[r2SCAN] In6Al2Pd2Ce (C2/m): volume of the unit cell = 479.1 Å³, number of atoms in the cell = 22
[OFR2] Au2Er (I4/mmm): unit cell volume = 118.7 Å³, number of formula units Z = 2
[r2SCAN] Fe2Tl7O2Cl8 (P4/mmm): unit cell volume = 482.6 Å³, number of formula units Z = 1, volume per atom = 25.40 Å³
[r²SCAN+rVV10] AuCuGeSe3 (Fdd2): cell volume V (96 atoms) = 2172 Å³